{"compound": "Zn2SiO4", "space_group": "I-42m, No. 121", "method": "MACE-MPA-0 (machine-learned potential)", "unit-cell volume [Å³]": 180.4, "number of atoms in the cell": 14}
{"compound": "NbRh3In2 intermetallic", "space_group": "P4/mmm, No. 123", "method": "TM", "unit-cell volume [Å³]": 96.59, "number of atoms in the cell": 6, "volume per atom [Å³]": 16.10}
{"compound": "PbFCl-type NdOCl", "method": "GGA-PBEsol", "unit-cell volume [Å³]": 104.9, "number of atoms in the cell": 6}
{"compound": "chalcopyrite AgGaS2", "space_group": "I-42d", "method": "r²SCAN", "unit-cell volume [Å³]": 344.5, "number of formula units Z": 4}
{"compound": "AlB2N2P", "space_group": "Imm2", "method": "GGA-PBEsol", "unit-cell volume [Å³]": 156.9, "number of atoms in the cell": 12}
{"compound": "WC-type NbN", "method": "DFT-LDA", "unit-cell volume [Å³]": 20.96, "number of formula units Z": 1}
{"compound": "Mn5GeSi2", "space_group": "Amm2, No. 38", "method": "r²SCAN", "unit-cell volume (32 atoms) [Å³]": 417.9}
{"compound": "LiCuSO5H", "space_group": "P21/m, No. 11", "method": "r²SCAN", "unit-cell volume [Å³]": 199.8, "number of atoms in the cell": 18}
{"compound": "In4SiO8", "space_group": "C2/m", "method": "GGA-PBEsol", "unit-cell volume [Å³]": 337.5, "number of atoms in the cell": 26}
{"compound": "Lu2SnSe", "space_group": "R-3m", "method": "optB88-vdW", "remark": "doubtful: the cell isn't fully relaxed", "unit-cell volume (hexagonal axes) [Å³]": 308.3, "number of atoms in the cell": 12}
{"compound": "CsAlSi", "space_group": "P63/mmc", "method": "r²SCAN+rVV10", "unit-cell volume [Å³]": 193.4, "number of atoms in the cell": 6}
{"compound": "CuBiO2 (copper bismuth oxide)", "space_group": "C2/m, No. 12", "method": "MACE-MPA-0 (machine-learned potential)", "unit-cell volume [Å³]": 280.3, "number of atoms in the cell": 16}